{"compound": "NiCu4", "space_group": "I4/m", "system": "(110) surface, 11.9 Å film", "method": "EAM (force field)", "specific surface energy [J/m2]": 2.4}
{"compound": "Ag3CuTeS", "space_group": "P21/m, no. 11", "system": "(010)-oriented surface", "method": "r2SCAN+rVV10", "specific surface energy [J/m2]": 0.4}